Computed values

Y2Ga3Al3 (R-3m, #166)
functional: DFT (r2SCAN)
unit cell volume (hexagonal axes, 48 atoms): 926.4 Å³
volume per atom: 19.30 Å³

Co7Rh (Imm2, #44)
functional: DFT (r2SCAN)
unit cell volume: 178.8 Å³
number of formula units Z: 2

trimanganese silicide (Pm-3n, #223)
functional: OFR2
unit-cell volume: 87.20 Å³
number of formula units Z: 2
volume per atom: 10.90 Å³

Pb2CdF6 (P-62m, #189)
functional: PBE0
cell volume V: 128.2 Å³
number of atoms in the cell: 9
volume per atom: 14.25 Å³